Computed values

Calculations on Fe4CoSi (space group P4/mmm) with r2SCAN meta-GGA yield a reflectance at 450 nm of 50 %, a reflectance at 550 nm of 60 %, a reflectance at 633 nm of 60 % and a reflectance at 650 nm of 59 %.

Calculations on orthorhombic ordered Ba1.5Sr0.5Si (space group Pmc2_1) with HSE06 + spin-orbit coupling yield an a-axis Seebeck coefficient αa (undoped, T = 600 K) of -42 μV/K, an a-axis Seebeck coefficient αa (undoped, T = 900 K) of -80 μV/K and an intrinsic Seebeck coefficient along the b axis at 300 K of -145 μV/K.

Calculations on α-Pt2Si(101) grown on orthorhombic Al2TiO5(010) with r²SCAN+rVV10 yield a d_min (film–substrate) of 1.70 Å and an interface dipole potential of -0.346 eV.

Calculations on WAg (space group Pm-3m) (at 6 GPa) with DFT-LDA yield a density of states within about 0.2 eV of the Fermi energy of 1.189 states/eV per atom and an average electron speed at the Fermi level of 3.870 10⁵ m/s.

With r²SCAN+U, we obtain for monoclinic Li22Co11O20F4 (space group C2) a compression modulus of 106 GPa.

With r2SCAN meta-GGA, we obtain for γ-Zn3(PO4)2 (space group P2_1/c) a hull distance of 0.0 meV/atom, a cohesion energy of 4.74 eV atom⁻¹ and a D_calc of 4.02 g/cm^3. Measurements on Zn3(PO4)2 (monoclinic, C2/c) find a density of 3.83 g/cm³.

With r²SCAN+rVV10, we obtain for tetragonal AuSn3Se4 (space group I4/mmm) a g(EF) of 0.31 per eV per atom.

With r²SCAN + spin-orbit coupling, we obtain for orthorhombic Mn4GeAs3 (space group Pmm2) a spin magnetisation of 1.18 T.

Calculations on tetragonal MgGa (space group I4_1/a) with r2SCAN meta-GGA yield a modulus of elasticity in shear of 23.1 GPa, a modulus of elasticity of 61.0 GPa, a Poisson ratio (ν) of 0.32, a D_calc of 4.12 g/cm^3, a bulk modulus of elasticity of 56.9 GPa and an A^U of 2.0.

With r2SCAN meta-GGA, we obtain for rhombohedral Co3Al4 (space group R-3m) a product of resistivity and electron mean free path along the least favourable axis of 23.4 ×10⁻¹⁶ Ω m².

With r²SCAN+rVV10, we obtain for tetragonal V3Te2 (space group I4/mmm) a cell volume per atom of 20 Å3/atom.

Calculations on cubic ZnGa2O4(100) grown on orthorhombic SrHfO3(010) with r²SCAN+rVV10 yield a work of separation per unit area of 2.07 J/m^2, a d_min (film–substrate) of 1.90 Å and an interface dipole potential of 1.04 eV.

Calculations on the silver vacancy (V_Ag) in tetragonal AgMg2GaS4 (space group I-42m) with r²SCAN with HSE06 band edges (remark: further charges may be stable) yield a ZPL position for electron capture by a center of charge 0 of 2.70 eV.

With r2SCAN meta-GGA, we obtain for orthorhombic Gd3OsO7 (space group Amm2) an energy separation between the spin-up and spin-down valence band maxima of 0.03 eV and a spin splitting between the conduction band edges of 0.02 eV.

Calculations on hexagonal WMo3Te2S6 (space group P-6m2) with r²SCAN + spin-orbit coupling (remark: The undoped crystal's own electrons and holes change the coefficient by 10 μV/K or more up to 10²⁰ per cm³ at 300 K, up to 10²⁰ at 600 K and up to 10²¹ at 900 K, and the second set's often at heavier doping and lower temperature too. Those values, of which some even have their sign reversed, hang on the overlap, and on giving electrons and holes the same relaxation time. r2SCAN can close a real gap) yield an intrinsic carrier conc. (T = 300 K) of 1.2e+20 per cm³, an intrinsic carrier conc. (T = 600 K) of 1.8e+20 per cm³ and an intrinsic carrier conc. (T = 900 K) of 2.5e+20 per cm³.

Calculations on a dilute Mg impurity in fcc Rh with r2SCAN meta-GGA (remark: it replaces Rh) yield a solution energy referenced to the solute's elemental chemical potential of -0.85 eV, a dissolution enthalpy under solute-saturated conditions of 0.35 eV, a relaxation volume ΔV_rel of 1.5 Å³ per solute atom and an E_bind of the solute with its most strongly bound neighboring vacancy of -0.07 eV.

Calculations on triclinic SrTi4O8 (011) (space group P-1) (a half-occupied layer of O termination above a half-occupied layer of O and Ti) with r²SCAN+U yield a local moment on the titanium atoms nearest the surface of 0.00 μ_B.

With DFT (PBEsol), we obtain for AuPd2In (space group I4/mmm) a lowest zone-centre optic mode frequency (negative when imaginary) of 118.8 cm-1, a phonon-limited in-plane resistivity ρab at 300 K of 5.435 uOhm cm, a ρph(300 K) along c of 2.681 uOhm cm, a total EPC strength λ of 0.146 and an electronic mean free path at T = 300 K of 30.02 nm.

With r²SCAN + spin-orbit coupling, we obtain for conduction electrons in tetragonal AgCd2InS4 (space group I-42m) a thermopower at 900 K for a doping level of 1e+18 cm⁻³ of -402 μV/K, a thermopower at 900 K for a doping level of 1e+19 cm⁻³ of -215 μV/K and a thermopower at 900 K for a doping level of 1e+20 cm⁻³ of -79 μV/K.

Calculations on monoclinic BiCrO3 (space group P2_1/c) with r²SCAN+U yield a zz component of the Bi electric-field-gradient tensor in its principal axis system of -62.9 ×10²¹ V/m², a Bi quadrupolar asymmetry parameter ηQ of 0.30, a magnitude of the Bi quadrupole coupling constant of 642 MHz, a highest NQR transition frequency for Bi of 106 MHz, a zz component of the Cr electric-field-gradient tensor in its principal axis system of -1.29 ×10²¹ V/m² and a Cr quadrupolar asymmetry parameter ηQ of 0.43.

Calculations on LiC2HO2 (space group P-1) (-1.5% uniaxial strain along [100]) with HISS yield a computed band-gap energy of 4.9 eV.

With r²SCAN+rVV10, we obtain for orthorhombic Na2Si2Se5 (space group Cmcm) a me* of 0.81 m_0.

Calculations on monoclinic C8H10FNO4 (space group C2) with r²SCAN+rVV10 shifted to the HSE06 gap yield a threshold energy for direct absorption of 1 per micrometer of 6.28 eV, a computed onset–gap separation (E_onset − E_gap) of 0.12 eV, a threshold energy for direct absorption of 10 per micrometer of 6.39 eV, an optical absorption coefficient for vertical transitions at a wavelength of 589 nm of 0.00 per μm and an ideal solar cell efficiency for a 0.5 μm thick absorber with direct absorption only of 0.0 %.

Calculations on monoclinic Co2Rh3 (space group C2/m) with r2SCAN meta-GGA yield a zz component of the Co electric-field-gradient tensor in its principal axis system of 1.68 ×10²¹ V/m², a Co quadrupolar asymmetry parameter ηQ of 0.04, a magnitude of the Co quadrupole coupling constant of 17.1 MHz and a highest NQR transition frequency for Co of 3.66 MHz.

With r²SCAN+U+rVV10, we obtain for monoclinic VO(OH)2 (space group C2/c) a constant-volume specific heat capacity at 298 K of 0.784 kJ/(kg K).

With r2SCAN meta-GGA, we obtain for tetragonal TiPd5Sn (space group P4/mmm) a ΔHf of -0.6 eV atom⁻¹.

With HSE06 hybrid DFT, we obtain for Sr3CaTi4O12 (space group Im-3m) a net magnetization of 0.0 μB per atom.

Calculations on tetragonal PtSi (space group I4/mcm) with r2SCAN meta-GGA yield a modulus of elasticity in shear of 41.1 GPa, a modulus of elasticity of 112 GPa, a Poisson ratio (ν) of 0.36, a D_calc of 9.45 g/cm^3, a bulk modulus of elasticity of 134 GPa and an A^U of 6.9. Experimentally, PtSi (Pnma) has a density of 12.4 g/cm³ (300 K).

With r²SCAN+rVV10, we obtain for C9H9N5O3 (space group Cc) a first-neighbor distance r(H–O) of 1.00 Å, a first-neighbor distance r(H–N) of 1.03 Å, a first-neighbor distance r(C–H) of 1.07 Å, a first-neighbor distance r(O–N) of 1.23 Å, a first-neighbor distance r(C–N) of 1.31 Å and a shortest C–C bond length of 1.38 Å.

With r²SCAN+rVV10, we obtain for NiTeSe2 (space group P21) a cell volume per atom of 23 Å3/atom.

Calculations on amorphous Si63Ba37 oxynitride with 51% N with r²SCAN+rVV10 (remark: a learned potential made the glass) yield a Cahill-Watson-Pohl minimum thermal conductivity at T = 300 K of 0.85 W/(m K), a Cahill-Pohl minimum thermal conductivity at high temperature of 0.94 W/(m K), a P-wave velocity VP of 5.05 km/s and a shear wave velocity of 2.71 km/s.

With r²SCAN+rVV10, we obtain for a-Hf0.57Al0.43O1.34N0.29 (remark: a learned potential made the glass; this method failed its lab check; its conductivities tend to be low) a κAF at 600 K of 0.993 W/(m K).